Computed values

Li2AgSn (space group F-43m, #216); r2SCAN; conventional cell volume 281.5 Å³; number of formula units Z 4
Ca2Co2Ge2C (space group C2/m); r2SCAN; cell volume 230.3 Å³; number of formula units Z 2